First-principles data

intermetallic SrCa<sub>3</sub>Sn<sub>2</sub> (No. 122) was studied in r2SCAN meta-GGA, where its conventional cell volume equals 900.7 Å³, its number of formula units Z equals 4 and its volume per atom equals 37.53 Å³.
Within MACE-MPA-0 (machine-learned potential), intermetallic Pt<sub>4</sub>Cu<sub>3</sub>AgBi<sub>8</sub> (No. 164) is found to have a conventional cell volume (16 atoms) of 373.3 Å³ and a volume per atom of 23.33 Å³.
CaIn<sub>2</sub>F<sub>8</sub> (calcium indium fluoride) (No. 12) was studied in r2SCAN meta-GGA, where its conventional cell volume (Z = 2) equals 312.2 Å³ and its volume per atom equals 14.19 Å³.
Within HSE06 hybrid DFT, intermetallic Cu<sub>4</sub>Ni (No. 87) is found to have a conventional cell volume (Z = 2) of 115.9 Å³.
Mo<sub>2</sub>FeTe<sub>4</sub> (molybdenum iron telluride) (No. 2) was studied in HSE06 hybrid DFT, where its conventional cell volume (Z = 2) equals 344.6 Å³.
Within PET-MAD-S 1.6 (machine-learned potential), tetragonal CrB (I41/amd) is found to have a conventional cell volume of 131.0 Å³, a number of formula units Z of 8 and a volume per atom of 8.185 Å³.
Within r2SCAN meta-GGA, YZnPO (No. 166) is found to have a conventional cell volume (hexagonal axes, 24 atoms) of 394.1 Å³.
Within SCAN+rVV10, CaLaNO (R3m) is found to have a conventional cell volume (hexagonal axes) of 196.9 Å³, a number of atoms in the cell of 12 and a volume per atom of 16.41 Å³.
Within r²SCAN+rVV10, CoPd5Si3 (I-4m2) is found to have a conventional cell volume of 261.7 Å³, a number of atoms in the cell of 18 and a volume per atom of 14.54 Å³.
AlMoN<sub>2</sub> (aluminum molybdenum nitride) (No. 164) was studied in revPBE, where its conventional cell volume (Z = 1) equals 37.83 Å³.
Within PET-MAD-S 1.6+D3(BJ) (machine-learned potential), C<sub>20</sub>H<sub>20</sub>S<sub>2</sub> (No. 2) is found to have a conventional cell volume of 397.6 Å³, a number of formula units Z of 1 and a volume per atom of 9.468 Å³.
SrFe<sub>4</sub>O<sub>7</sub> (strontium iron oxide) (No. 149) was studied in r2SCAN meta-GGA, where its conventional cell volume (Z = 1) equals 152.6 Å³.
AsSe2 (C2/m) was studied in r²SCAN+D3(BJ), where its conventional cell volume equals 594.9 Å³ and its number of formula units Z equals 8.
W3Cr (Cmmm) was studied in DFT (PBEsol), where its conventional cell volume (8 atoms) equals 117.6 Å³.
Within r²SCAN+rVV10, NaSnAs (sodium tin arsenide) (No. 166) is found to have a conventional cell volume (hexagonal axes, 18 atoms) of 455.4 Å³.
intermetallic Ni<sub>2</sub>Cu<sub>7</sub> (No. 162) was studied in r²SCAN+rVV10, where its conventional cell volume (9 atoms) equals 99.17 Å³ and its volume per atom equals 11.02 Å³.